First-principles data

compound, symmetry, functional, thermoelectric power of the undoped crystal parallel to the a axis at 300 K [uV/K], thermoelectric power of the undoped crystal parallel to the a axis at 600 K [uV/K], thermoelectric power of the undoped crystal parallel to the a axis at 900 K [uV/K], "b-axis Seebeck coefficient αb (undoped, T = 300 K) [uV/K]", "b-axis Seebeck coefficient αb (undoped, T = 600 K) [uV/K]", "b-axis Seebeck coefficient αb (undoped, T = 900 K) [uV/K]"
orthorhombic SrCaSn, "Pnma, orthorhombic", HSE06 with spin–orbit coupling, 792, 375, 200, -1067, -582, -414